hexagonal BN(0001) deposited on orthorhombic GeS(100) by r²SCAN+rVV10 => work of separation per unit area 0.35 J/m², smallest cross-interface atomic separation 3.36 angstrom, interfacial dipole shift -0.28 eV
monoclinic Bi2O3(10-1) deposited on tetragonal Sr2TiO4(001) by r²SCAN+rVV10 => work of separation per unit area 0.67 J/m², smallest cross-interface atomic separation 2.25 angstrom, interfacial dipole shift 1.42 eV
Fm-3m HfB12(100) on P63mc ZnO(10-10) by r²SCAN+rVV10 (remark: this method failed a lab check: work of separation) => work of separation per unit area 2.45 J/m²
cubic VN(100) deposited on orthorhombic BiInO3(110) by r²SCAN+rVV10 (remark: this method failed a lab check: work of separation) => work of separation per unit area 0.78 J/m²
NaCl-type LaBi(100) deposited on bcc K(100) by r²SCAN+rVV10 => work of separation per unit area 0.420 J/m², smallest cross-interface atomic separation 3.46 angstrom, interfacial contact potential 1.66 eV
Fm-3m TiN(100) on Amm2 La4O4Se3(100) by r²SCAN+rVV10 (remark: this method failed a lab check: work of separation) => work of separation per unit area 1.11 J/m²
hexagonal CuScO2(10-10) deposited on trigonal HfS2(0001) by r²SCAN+rVV10 => work of separation per unit area 0.331 J/m², smallest cross-interface atomic separation 2.92 angstrom, interfacial dipole shift -0.131 eV
Fm-3m Ar(111) on P63/mmc InSe(0001) by r²SCAN+rVV10 => work of separation per unit area 0.12 J/m², smallest cross-interface atomic separation 3.78 angstrom, interfacial dipole shift -0.08 eV
L10 NbIr(110) deposited on cubic CaTe(100) by r²SCAN+rVV10 (remark: this method failed a lab check: work of separation) => work of separation per unit area 1.50 J/m²
cubic CsH(100) deposited on hexagonal BeO(10-10) by r²SCAN+rVV10 => work of separation per unit area 0.73 J/m², smallest cross-interface atomic separation 1.57 angstrom, interfacial dipole shift -2.80 eV
TeO2(100)/K(110) interface by r²SCAN+rVV10 (remark: the interface didn't stay intact; this method failed its lab check) => interface separation energy 2.96 J/m², interfacial work of adhesion (bounded above by 2γ of the metal) 0.26 J/m², Young contact angle θY 0 deg
C-type Lu2O3(110) deposited on rhombohedral GeTe(11-20) by r²SCAN+rVV10 => work of separation per unit area 0.779 J/m², smallest cross-interface atomic separation 1.91 angstrom, interfacial dipole shift -1.81 eV
monoclinic As2Te3(001) deposited on cubic ZnS(100) by r²SCAN+rVV10 => work of separation per unit area 0.40 J/m², smallest cross-interface atomic separation 2.64 angstrom, interfacial dipole shift -0.71 eV
monoclinic BaBiO3(111) deposited on tetragonal InGaSb2(112) [zincblende (110)] by r²SCAN+rVV10 => work of separation per unit area 1.47 J/m², smallest cross-interface atomic separation 1.83 angstrom, interfacial dipole shift -0.527 eV
hexagonal Ti2AlC(0001) deposited on tetragonal AgLaOS(001) by r²SCAN+rVV10 (remark: this method failed a lab check: work of separation) => work of separation per unit area 3.13 J/m²
monoclinic SrBi2O4(100) deposited on hexagonal BeO(10-10), fit 2 by r²SCAN+rVV10 => work of separation per unit area 0.534 J/m², smallest cross-interface atomic separation 1.72 angstrom, interfacial dipole shift -1.45 eV
Fm-3m Li3Sb(110) on I-42d CuGaS2(101) by r²SCAN+rVV10 => work of separation per unit area 0.986 J/m², smallest cross-interface atomic separation 2.26 angstrom, interfacial dipole shift -0.786 eV
P6/mmm TiB2(0001) on Fm-3m Cu(111), fit 3 by r²SCAN+rVV10 => work of separation per unit area 4.34 J/m², smallest cross-interface atomic separation 2.42 angstrom, interfacial contact potential -0.0583 eV
Ama2 Sr2SnS4(010) on I4/mmm Ba2HfS4(001) by r²SCAN+rVV10 => work of separation per unit area 0.45 J/m², smallest cross-interface atomic separation 2.77 angstrom, interfacial dipole shift -0.04 eV
rhombohedral Sb(0001) deposited on cubic GaP(110) by r²SCAN+rVV10 (remark: this method failed a lab check: work of separation) => work of separation per unit area 0.418 J/m²
orthorhombic Rb2P3(011) deposited on tetragonal K2HgO2(001) by r²SCAN+rVV10 => work of separation per unit area 0.28 J/m², smallest cross-interface atomic separation 2.55 angstrom, interfacial dipole shift 0.03 eV
Fm-3m SrCl2(110) on I-42d CuInS2(101) by r²SCAN+rVV10 => work of separation per unit area 0.591 J/m², smallest cross-interface atomic separation 2.54 angstrom, interfacial dipole shift -1.65 eV
fcc Pd(111) deposited on tetragonal NbO2(101) by r²SCAN+rVV10 (remark: this method failed a lab check: work of separation) => work of separation per unit area 1.99 J/m²
Ta2C(01−12)/Ag(111) interface by r²SCAN+rVV10 => interface separation energy 2.56 J/m², interfacial work of adhesion (bounded above by 2γ of the metal) 2.48 J/m², Young contact angle θY 0 deg, separation between the metal and substrate slabs 2.03 angstrom
Zr-terminated Zr2SnC(0001)/Mo(110) interface by r²SCAN+rVV10 => interface separation energy 4.39 J/m², interfacial work of adhesion (bounded above by 2γ of the metal) 4.39 J/m², Young contact angle θY 72 deg, separation between the metal and substrate slabs 2.55 angstrom
cubic LuRh2(111) deposited on face-centered cubic Ag(111) by r²SCAN+rVV10 => work of separation per unit area 2.92 J/m², smallest cross-interface atomic separation 2.80 angstrom, interfacial contact potential 0.721 eV
cubic Nb3Pt(100) deposited on chalcopyrite MgGeP2(001) by r²SCAN+rVV10 (remark: this method failed a lab check: work of separation) => work of separation per unit area 3.40 J/m²
Fdd2 Sr3P4(010) on F-43m GaP(110) by r²SCAN+rVV10 => work of separation per unit area 1.02 J/m², smallest cross-interface atomic separation 2.41 angstrom, interfacial dipole shift -1.39 eV
F-43m InP(100) on Pm-3m SrTiO3(100) by r²SCAN+rVV10 => work of separation per unit area 0.79 J/m², smallest cross-interface atomic separation 2.25 angstrom, interfacial dipole shift 0.86 eV
cubic LaMg2(111) deposited on grossite CaAl4O7(100) by r²SCAN+rVV10 (remark: this method failed a lab check: work of separation) => work of separation per unit area 1.19 J/m²
fluorite-type HgF2(100) deposited on cubic YN(100) by r²SCAN+rVV10 => work of separation per unit area 2.15 J/m², smallest cross-interface atomic separation 2.15 angstrom, interfacial dipole shift 3.34 eV
cubic AlSb(110) deposited on hexagonal MoTe2(0001) by r²SCAN+rVV10 => work of separation per unit area 0.227 J/m², smallest cross-interface atomic separation 3.80 angstrom, interfacial dipole shift -0.0410 eV